Computed values

r2SCAN+rVV10 shifted to the HSE06 gap run on Br8 In2 Na1 Tl1 [R32] finished: refractive index at 589 nm (across c) = 1.95, refractive index at 589 nm (along c) = 1.93
r2SCAN+rVV10 run on ordered RbNaTe0.5S0.5 [P4mm] finished: nearest neighbours (Na–S) = 2.87 Å, nearest neighbours (Na–Te) = 3.07 Å, nearest neighbours (Rb–S) = 3.40 Å, nearest neighbours (Rb–Na) = 3.52 Å